First-principles data

We ran rSCAN on PbMgLa2O5 in Immm and found that its unit-cell volume is 270.6 Å³ and its number of atoms in the cell is 18.
We ran OFR2 on TaRuNiZn in F-43m and found that its unit-cell volume is 219.3 Å³ and its number of formula units Z is 4.
When La2GeI2 in Pmc2_1 is calculated with r²SCAN+rVV10, the conventional cell volume is 349.8 Å³ and the number of atoms in the cell is 10.
We ran rigid-ion Morse (force field) on Mg2ZrGeO6 in R3 and found that its cell volume V (hexagonal axes, Z = 3) is 326.5 Å³.
We ran r²SCAN+rVV10 on LaNi2Ga2 in I4/mmm and found that its unit cell volume is 174.0 Å³ and its number of formula units Z is 2.
We ran r²SCAN+rVV10 on Cs7Tl6In5 in R3c and found that its volume of the conventional unit cell (hexagonal axes, Z = 6) is 5185 Å³ and its volume per atom is 48.01 Å³.
When CoFe3 in P4/mmm is calculated with MACE-MPA-0 (machine-learned potential), the volume of the unit cell (4 atoms) is 47.09 Å³.
When Pb2Ge2STe3 in R3m is calculated with DFT (r2SCAN), the cell volume V (hexagonal axes) is 712.4 Å³, the number of formula units Z is 3 and the volume per atom is 29.68 Å³.